DFT results

When 2H-AgGaO₂ is calculated with MACE-MPA-0 (machine-learned potential), the unit cell volume is 100.4 Å³ and the number of atoms in the cell is 8.
We ran DFT (r2SCAN) on full-Heusler Co₂MnSi and found that its unit cell volume (Z = 4) is 174.1 Å³ and its volume per atom is 10.88 Å³.
We ran DFT (r2SCAN) on monoclinic AgMg₂(PO₄)₂ (P2₁/c, #14) and found that its conventional cell volume is 302.1 Å³, its number of atoms in the cell is 26 and its volume per atom is 11.62 Å³.
When orthorhombic Co₂N (Pbcn, #60) is calculated with DFT (r2SCAN), the volume of the unit cell is 106.2 Å³ and the number of atoms in the cell is 12.
We ran DFT (r2SCAN) on TiIrCoAl (F-43m) and found that its cell volume V is 215.1 Å³ and its number of atoms in the cell is 16.
When orthorhombic FeAlF₅ (Immm, #71) is calculated with SevenNet-0 (machine-learned potential), the volume of the unit cell is 172.0 Å³ and the number of formula units Z is 2.
When tetragonal MgZnCl₄ (I4₁/amd, #141) is calculated with PET-MAD-S 1.6 (machine-learned potential), the cell volume V is 493.4 Å³ and the number of formula units Z is 4.
When rhombohedral Ta₂W₂O₁₁ (R3̄m, #166) is calculated with PET-OMAD-S+D3(BJ) (machine-learned potential), the conventional cell volume (hexagonal axes) is 688.9 Å³ and the number of formula units Z is 3.
When trigonal Zr₈Sn₄CN₃ (P3̄m1, #164) is calculated with DFT (r2SCAN), the volume of the conventional unit cell (Z = 1) is 280.2 Å³.
We ran DFT-PBEsol on trigonal GdScO₃ (P3m1, #156) and found that its unit-cell volume is 62.21 Å³, its number of atoms in the cell is 5 and its volume per atom is 12.44 Å³.
When HfTiN (Cmmm) is calculated with DFT-PBEsol, the cell volume V (Z = 4) is 162.2 Å³.
We ran r2SCAN+rVV10 on tetragonal InSn₂Sb (I4̄2d, #122) and found that its cell volume V (Z = 4) is 563.5 Å³.
We ran DFT-PBEsol on hexagonal Mg₃CuS₄ (P6̄m2, #187) and found that its unit-cell volume is 159.2 Å³ and its number of formula units Z is 1.
We ran DFT-PBEsol on Ti4IrCu (P4/mmm) and found that its volume of the conventional unit cell is 89.92 Å³ and its number of formula units Z is 1.
We ran DFT (LDA) on monoclinic CoAgTe₄ (P2/m, #10) and found that its conventional cell volume (Z = 1) is 144.0 Å³ and its volume per atom is 23.99 Å³.
When scheelite-type PbWO4 (I41/a) is calculated with revTPSS, the unit cell volume (24 atoms) is 362.2 Å³.
We ran PBE+U on tetragonal Sr₂PrCr₃O₈ (P4/mmm, #123) and found that its unit cell volume is 184.1 Å³ and its number of formula units Z is 1.
When triclinic K₅AgPb₃I₁₂ (P1, #1) is calculated with HSEsol, the unit cell volume is 960.5 Å³ and the number of atoms in the cell is 21.
When rhombohedral CsSbTe₂ (R3̄m, #166) is calculated with r2SCAN+rVV10, the volume of the conventional unit cell (hexagonal axes) is 466.1 Å³ and the number of formula units Z is 3.
When tetragonal RuIrO₄ (P4̄2₁m, #113) is calculated with MACE-MPA-0 (machine-learned potential), the conventional cell volume is 132.4 Å³ and the number of atoms in the cell is 12.
We ran DFT (r2SCAN) on hexagonal Zr₃Ti₂Pt₃ (P6₃/mcm, #193) and found that its cell volume (Z = 2) is 294.7 Å³ and its volume per atom is 18.42 Å³.
When bcc Fe is calculated with DFT (LDA), the unit cell volume (2 atoms) is 21.22 Å³.
When hexagonal Cr₄ZnGaC₂ (P6̄m2, #187) is calculated with DFT (r2SCAN), the unit cell volume is 95.60 Å³, the number of atoms in the cell is 8 and the volume per atom is 11.95 Å³.
When cubic HfPt₆In (Fm3̄m, #225) is calculated with DFT (r2SCAN), the unit cell volume (Z = 4) is 514.6 Å³.
When rhombohedral Pb₅Se₄Te (R3m, #160) is calculated with DFT-PBEsol, the unit cell volume (hexagonal axes) is 947.3 Å³ and the number of formula units Z is 3.
We ran PET-OMat-S (machine-learned potential) on monoclinic HfZrSiGe (P2₁/m, #11) and found that its volume of the unit cell (8 atoms) is 144.6 Å³ and its volume per atom is 18.07 Å³.
We ran MACE-MPA-0 (machine-learned potential) on tetragonal PrSbTe (P4/nmm, #129) and found that its volume of the conventional unit cell is 184.3 Å³, its number of atoms in the cell is 6 and its volume per atom is 30.72 Å³.
We ran PET-OMat-S (machine-learned potential) on orthorhombic CoPtNi (Imm2, #44) and found that its unit cell volume (6 atoms) is 75.40 Å³ and its volume per atom is 12.57 Å³.
We ran revTPSS on Cu3Cd2Ge (P4132) and found that its unit cell volume is 353.5 Å³ and its number of atoms in the cell is 24.
We ran r2SCAN+rVV10 on orthorhombic Sr₃SnBi₄ (Pmn2₁, #31) and found that its volume of the conventional unit cell (16 atoms) is 534.7 Å³.
When ScMn2B6 (Immm) is calculated with DFT (r2SCAN), the conventional cell volume (18 atoms) is 156.8 Å³ and the volume per atom is 8.710 Å³.
When PtAu (R-3m) is calculated with DFT (r2SCAN), the unit cell volume (hexagonal axes) is 98.09 Å³ and the number of atoms in the cell is 6.